First-principles data

## monoclinic AlGa3N4 [Cm, no. 8], point defect N_Ga, site 2a at 0 0 0
r²SCAN with HSE06 band edges results
zero phonon line (hole capture at charge 0): 1.93 eV
relaxation energy (hole capture at charge 0): 0.68 eV
mean phonon energy (hole capture at charge 0): 57 meV
lower bound on the Huang Rhys factor (hole capture at charge 0): 11.8
classical barrier to nonradiative capture (hole capture at charge 0): 0.57 eV
emission peak if radiative (hole capture at charge 0): 1.25 eV